Calculated properties

Hg3ZnSe2STe (Cm) / HSE06 / unit cell volume 452.0 Å³ / number of atoms in the cell 16
InGa2P3 (I-4m2) / GAM / volume of the unit cell (Z = 2) 271.3 Å³ / volume per atom 22.61 Å³
Co2 Hf4 In4 Sn1 (P2/m) / r²SCAN / cell volume (11 atoms) 218.6 Å³
Pd1 Pt1 Sb1 Sn1 (P3m1) / GGA-PBEsol / conventional cell volume (4 atoms) 80.36 Å³
Ca2 Ge1 O6 Ti1 (C2/m) / HSE06 / unit cell volume 214.4 Å³ / number of atoms in the cell 20
Br2 Mn1 (C2/m) / LDA / conventional cell volume 146.7 Å³ / number of atoms in the cell 6
Nb1 Re1 Ta2 (Fm3̄m) / r²SCAN / volume of the conventional unit cell 269.6 Å³ / number of formula units Z 4
LiIrAl2 (Fm-3m) / GGA-PBEsol / cell volume V (Z = 4) 215.2 Å³
Rb(H2SeO3)(HSeO3) (P212121) / GGA-PBEsol / unit cell volume 656.6 Å³ / number of atoms in the cell 48 / volume per atom 13.68 Å³
Se (P3₁21) / vdW-DF-cx / volume of the conventional unit cell 72.72 Å³ / number of atoms in the cell 3
Co1 Pt2 V2 (C2/m) / r²SCAN / unit cell volume 137.2 Å³ / number of atoms in the cell 10
Mg32TeSe25S6 (P-6m2) / r²SCAN / cell volume V 1293 Å³ / number of atoms in the cell 64
Pt1 Sc1 Sn1 (P6̄2m) / WC / conventional cell volume 172.7 Å³ / number of formula units Z 3
Ir4 Sc1 Ti2 V2 Y1 (C222) / HSE06 / volume of the conventional unit cell 359.4 Å³ / number of formula units Z 2
Ag1 Cu3 (P4/nmm) / GGA-PBEsol / conventional cell volume 101.7 Å³ / number of formula units Z 2 / volume per atom 12.71 Å³
Br3 F1 H2 Sc2 (P3m1) / HSE06+D3 / unit cell volume 138.5 Å³ / number of formula units Z 1
Al2 As3 In1 (Cc) / HSE06+D3 / volume of the conventional unit cell 567.6 Å³ / number of formula units Z 4
face-centered cubic Ti / EAM (force field) / unit cell volume (4 atoms) 71.72 Å³
O8 Si2 Ta1 Y1 (I4̄m2) / SevenNet-l3i5 (machine-learned potential) / unit cell volume (24 atoms) 271.7 Å³
Ca3CuAg (P21/m) / r²SCAN / unit cell volume (10 atoms) 279.0 Å³
Cd1 P2 (P3̄m1) / r2SCAN+rVV10 / conventional cell volume (Z = 1) 65.01 Å³
Hg2 Pb1 S5 Sn2 (I4/mmm) / r2SCAN+rVV10 (remark: doubtful: the cell's symmetry or starting geometry may have kept it from a lower structure) / unit cell volume 463.6 Å³ / number of atoms in the cell 20
Ag2 Br1 Cl3 Cs3 I1 (I4̄m2) / HSE06 / unit cell volume 798.6 Å³ / number of formula units Z 2
Pt1 Se4 V1 (C2/m) / PBE+D3(BJ) / conventional cell volume 239.9 Å³ / number of formula units Z 2